{"formula": "Fe2CoAlC", "sg": "P4/mmm", "xc": "r2SCAN", "permittivity at 633 nm (ε1)": 3.0, "permittivity at 633 nm (ε2)": 13}